Computed values

When Zr2ZnGa3 in Fmmm is calculated with r²SCAN, the reflectivity at 450 nm is 46 %, the reflectivity at 550 nm is 48 %, the reflectivity at 633 nm is 49 % and the reflectivity at 650 nm is 49 %.

When Zr₄C in Pm-3m is calculated with r²SCAN, the bulk modulus B is 129 GPa.

We ran r²SCAN on NaReO4 in I41/a (at 300 K) and found that its frequency at which the normalised accumulated lattice thermal conductivity for 100 nm crystallites reaches 50% is 47 1/cm.

We ran PBEsol on HSE06 bands+SOC on GeSi₂ in I-4m2 (-1.2% uniaxial strain along [001]) (remark: doubtful) and found that its direction-averaged μe at room temperature is 1903 cm² V⁻¹ s⁻¹, its μn (∥ stress, 300 K) is 376.9 cm² V⁻¹ s⁻¹ and its mean electron mobility transverse to the applied stress at room temperature is 2667 cm² V⁻¹ s⁻¹.

We ran r²SCAN on Y₃Rh₂PdSn₃ in P-62m and found that its density of states at the Fermi level with spin-orbit coupling is 0.39 per eV per atom.

When NbVMo2 in Fm-3m is calculated with HSE06, the calculated electronic band gap is 0.00 eV.

We ran r²SCAN on the (112) LaScGe surface in Pnma and found that its γ_surf is 1.05 J/m².

When the Fe(100)/single-layer WSSe (Se side down) contact is calculated with r²SCAN+rVV10 with HSE06 band edges (remark: this method failed a lab check: a barrier's change between two contacts, against spectra), the n-type SBH is 0.643 eV and the p-type SBH is 1.287 eV.

When Sr₄Ti₃VO₁₂ in I4/mmm is calculated with r²SCAN+U, the unsigned quadrupole coupling constant (QCC) of V is 12.0 MHz and the highest NQR transition frequency for V is 2.55 MHz.

We ran r²SCAN+rVV10 on MnPt₂Te₆ in C2/m and found that its volume dependence of the magnetic moment, ∂ln m/∂ln V is 0.37 and its bulk modulus is 33.3 GPa.

When electrons in BeSiAsP in Cc is calculated with HSE06+SOC, the S at carrier concentration 1e+18 cm⁻³ and T = 600 K is -582 uV/K, the S at carrier concentration 1e+19 cm⁻³ and T = 600 K is -384 uV/K, the S at carrier concentration 1e+20 cm⁻³ and T = 600 K is -196 uV/K and the S at carrier concentration 1e+21 cm⁻³ and T = 600 K is -67 uV/K.

When Tl₃Er₂ScTe₆ in C2/m is calculated with r²SCAN+rVV10, the nearest-neighbour Sc–Te distance is 2.96 Å, the nearest-neighbour Er–Te distance is 3.04 Å and the nearest-neighbour Tl–Te distance is 3.40 Å.

We ran PBEsol+DMFT on LaFeGe₃ in I4mm and found that its largest lasting magnetic moment of any d shell in the paramagnetic regime is 0.254 Bohr magnetons, its largest instantaneous d-electron local moment is 1.721 Bohr magnetons and its quasiparticle mass enhancement is 1.268.

We ran PBEsol+SOC on the (101) Fe₅AlSi₄ surface in P4/mmm (5.4 Å film) and found that its density of states within about 0.2 eV of the Fermi energy is 0.747 states/eV per atom, its maximum local spin moment is 2.212 Bohr magnetons and its highest atom-resolved orbital moment mL in absolute value is 0.068 Bohr magnetons.

When the Nᵢ–O_N center in wurtzite aluminum nitride is calculated with HSE06 (remark: O_N–N_i(+3) is lower with its parts further apart; the host may rearrange around O_N–N_i(+3)), the association energy for O_N⁺ + Nᵢ²⁺ -> (O_N-Nᵢ)³⁺ (> 0 is attractive) is -1.58 eV.

When the Pb₀.₅Ba₀.₅HfO₃/BaGe₀.₇₅Sn₀.₂₅O₃ interface (substrate: LaScO₃(001)) is calculated with a dielectric-dependent hybrid+SOC, the VBO (Pb0.5Ba0.5HfO3 relative to BaGe0.75Sn0.25O3) is 0.396 eV, the calculated band gap Eg of Pb0.5Ba0.5HfO3 is 3.998 eV and the calculated band gap Eg of BaGe0.75Sn0.25O3 is 1.711 eV.

When CsBaNbS₄ in P2₁/m is calculated with r²SCAN+rVV10, the electron density-of-states effective mass is 2.2 m₀, the Nc at room temperature is 8.4e+19 per cm³, the energy offset of the second conduction band from the first is 0.15 eV, the hole effective mass mp* is 1.8 m₀, the hole density-of-states effective mass is 3.7 m₀ and the valence band effective density of states Nv at room temperature is 1.8e+20 per cm³.

We ran r²SCAN on K₂NaLiSSe in Pmm2 (-0.5% biaxial strain in the (100) plane) and found that its calculated minimum direct band gap is 3.136 eV.

We ran r²SCAN on Nb₄SnC₂Bi in P-6m2 and found that its number of 4d electrons per niobium atom in filled states is 4.2, its centroid of the occupied Nb 4d PDOS (EF = 0) is -3.29 eV, its number of 5s electrons per tin atom in filled states is 1.4, its centroid of the occupied Sn 5s PDOS (EF = 0) is -7.98 eV, its number of 5p electrons per tin atom in filled states is 2.7 and its centroid of the occupied Sn 5p PDOS (EF = 0) is -3.46 eV.

We ran r²SCAN on Ca2Co17 in R-3m and found that its magnetic moment is 1.59 Bohr magnetons per atom.

We ran r²SCAN on K₃Ba₂PuO₆ in C2/m and found that its formation energy per atom is -2.52 eV per atom.

When the (110) surface of BeCu in Pm-3m (20.7 Å film) is calculated with LDA, the electron work function is 5.31 eV.

When Ca₃In₂(SeO₃)₆ in R-3c is calculated with r²SCAN, the energy above the hull (EAH) is 0.0 meV per atom, the atomisation energy per atom is 4.32 eV per atom and the crystallographic density Dx is 4.22 g/cm³.

When YbMn₂SbO₆ in P2₁/c is calculated with r²SCAN+U, the maximum spin moment within an atomic sphere is 4.16 Bohr magnetons, the average spin splitting within 1 eV below the valence band maximum is 0.026 eV, the average spin splitting within 1 eV above the conduction band minimum is 0.004 eV and the total energy of the lowest non-AM ordering minus that of the lowest AM ordering is 1.1 meV per magnetic atom.